Computed values

With HISS, we obtain for the (100) tetragonal ordered Hf0.8Zr0.2C surface (space group I4/m, no. 87) (slab thickness = 14.6 Å) a calculated electronic band gap of 0.0 eV.